DFT results

| compound | space group | method | total magnetic moment per atom [μB/atom] |
|---|---|---|---|
| orthorhombic N1 Zn1 Zr2 | Cmcm | DFT-r2SCAN | 0.00 |
| monoclinic Ag2 F7 N1 O1 | P21 | r2SCAN+rVV10 | 0.00 |
| tetragonal ordered BaIn0.5Ga0.5 | P4/mmm | DFT-r2SCAN | 0.00 |
| MnFe7B8 | Cm | DFT-PBEsol | 0.61 |